RbPaH2Cl8 (space group P-1) / r²SCAN+rVV10 / minimum hydrogen–chlorine bond distance d_min: 1.30 angstrom / minimum protactinium–chlorine bond distance d_min: 2.53 angstrom / minimum rubidium–chlorine bond distance d_min: 3.43 angstrom
Rh2ZnAl (space group Fm-3m), +2% uniaxial strain along [001] / SOGGA11 / lowest zone-center optical phonon frequency (negative if imaginary): 166.2 cm^-1
C4H8Cl2NpO3 (space group C2/c) / r²SCAN+rVV10 / electron effective mass m_n* (density of states): 15 m_e / conduction band effective density of states N_c at 300 K: 1.5e+21 cm⁻³ / gap to the next-higher conduction band in the same spin channel: 0.01 eV / effective hole mass for density of states calculations: 31 m_e / effective valence band density of states (300 K): 4.3e+21 cm⁻³ / spacing between the uppermost valence band and the next one of like spin: 0.44 eV
Na2In2TeS6 (space group C2/m) / r2SCAN / electron effective mass m_n* (density of states): 1.3 m_e / conduction band effective density of states N_c at 300 K: 3.5e+19 cm⁻³ / E_CB2 − E_CB1: 0.22 eV / hole effective mass m_h*: 1.3 m_e / effective hole mass for density of states calculations: 3.7 m_e / effective valence band density of states (300 K): 1.8e+20 cm⁻³